First-principles data

Li2AgCrF8 in Cmmm / hybrid DFT (HSE06) / maximum absolute local magnetic moment on Cr (atomic-sphere integration) 1.62 Bohr magnetons / maximum absolute local magnetic moment on Ag (atomic-sphere integration) 0.59 Bohr magnetons / maximum absolute local magnetic moment on F (atomic-sphere integration) 0.11 Bohr magnetons
BiNiSc2O6 in R3, #146 / hybrid DFT (HSE06) / maximum absolute local magnetic moment on Ni (atomic-sphere integration) 1.71 Bohr magnetons / maximum absolute local magnetic moment on O (atomic-sphere integration) 0.14 Bohr magnetons / maximum absolute local magnetic moment on Bi (atomic-sphere integration) 0.11 Bohr magnetons